formula; space group; case; theory; remark; result
Al₆P₅As; No. 21; -; r2SCAN meta-GGA; -; formation energy -0.73 eV/atom
La₃AcH₈; No. 221; -; r2SCAN meta-GGA; -; "electrons per atom (filled shells, Ac 5f) 0.3; band centre from the Fermi level (filled shells, Ac 5f) -3.26 eV; electrons per atom (filled shells, H 1s) 1.1; band centre from the Fermi level (filled shells, H 1s) -4.24 eV"
BiXeF9; P-1; -; r2SCAN+rVV10; -; "nearest neighbours (Xe–F) 1.88 Å; nearest neighbours (Bi–F) 1.98 Å"
Co₂Rh₃Pt₃; No. 47; -; r2SCAN meta-GGA; -; "states at Fermi level with spin-orbit coupling 0.81 per eV per atom; cohesive energy with spin-orbit coupling 5.14 eV/atom"
glassy Sb₄₆Se₅₄; -; -; r2SCAN with HSE06's shift; a learned potential made the glass; refractive index at 1550 nm 3.748
YZrB₄; No. 71; -; r2SCAN meta-GGA; -; "electrons per atom (filled shells, Y 4d) 2.1; band centre from the Fermi level (filled shells, Y 4d) -3.13 eV; electrons per atom (filled shells, Zr 4d) 2.8; band centre from the Fermi level (filled shells, Zr 4d) -2.48 eV; electrons per atom (filled shells, B 2p) 2.5; band centre from the Fermi level (filled shells, B 2p) -3.42 eV"
crystalline Re₃Al/a-ZrO₂ interface, with 4.5 interfacial O atoms per nm²; -; -; r2SCAN meta-GGA; "a learned potential made the glass; this method failed its lab check"; effective work function 4.359 eV
LiY₂Si₂; No. 127; -; r2SCAN meta-GGA; -; "mean Bader basin volume (Li) 3.9 Å³; mean Bader basin volume (Y) 19.0 Å³; mean Bader basin volume (Si) 33.0 Å³"
La₃Se₂S; No. 164; -; r2SCAN+rVV10; -; band centre from the Fermi level (filled shells, S 3p) -4.71 eV
CaMgSb₂; No. 62; -; r2SCAN+rVV10; -; "field gradient Vzz (Ca) -0.34 ×10²¹ V/m²; field gradient's asymmetry (Ca) 0.97; quadrupole coupling size (Ca) 0.338 MHz; highest NQR line (Ca) 0.065 MHz"
Sr₂Cu₂Au; No. 12; -; r2SCAN meta-GGA; -; "reflectance (450 nm) 50 %; reflectance (550 nm) 54 %; reflectance (633 nm) 56 %; reflectance (650 nm) 57 %"
K₃Yb(SO₄)₃; No. 9; -; r2SCAN meta-GGA; -; site moments (Yb) 0.93 μB
Ba₃Si₆O₉N₄; No. 143; -; r2SCAN + spin-orbit coupling; -; r2SCAN gap with the coupling 5.12 eV
CaO₂; No. 33; (110) surface plane, O-terminated, with O and CaO beneath; r2SCAN meta-GGA; -; surface energy 0.95 J/m2
α-LaB₃O₆; -; N substitutional on O (N_{O}), 8f site at (0.11, 0.11, 0.72); r2SCAN with HSE06 band edges; -; "transition level above valence band (0/-1) 2.61 eV; transition level below conduction band (0/-1) 4.79 eV"
Y₇Zn₃; No. 38; -; r2SCAN meta-GGA; -; bulk modulus 48 GPa
Ti₄GeN₃; No. 194; -; r2SCAN meta-GGA; -; computed band gap 0.00 eV
SbI5Cl6; P-1; -; r2SCAN+rVV10 shifted to the HSE06 gap; -; "computed onset above band gap 0.15 eV; onset of direct absorption at 10 per μm 3.09 eV; direct absorption at 589 nm 1.6 per μm; efficiency of an ideal solar cell 0.5 μm thick by direct absorption 18.8 %"
Ni₂HfSi; No. 51; (001) surface plane, 12.1 Å slab; vdW-DF-cx; doubtful: it includes the strain energy of another functional's geometry; surface energy 3.07 J/m2
sigma-Nb₂Pt; -; -; r2SCAN meta-GGA; -; "elastic constant (C11) 399 GPa; elastic constant (C12) 152 GPa; elastic constant (C13) 126 GPa; elastic constant (C33) 429 GPa; elastic constant (C44) 82.4 GPa; elastic constant (C66) 109 GPa"
Ba₃Cr₂O₈; No. 9; -; r2SCAN+U; -; "hole mass (along b) 6.5 m_e; hole mass (along a) 8.0 m_e; hole mass (normal to the ab plane) 27 m_e"
Ni₃GaH; No. 221; -; r2SCAN meta-GGA; -; bulk modulus 206 GPa
BaSrMn₂O₅; No. 123; -; HSE06 hybrid DFT; -; computed band gap 2.86 eV
LiCuF₃; No. 9; -; r2SCAN+U; -; "energy above hull 14 meV/atom; density 4.10 g/cm³"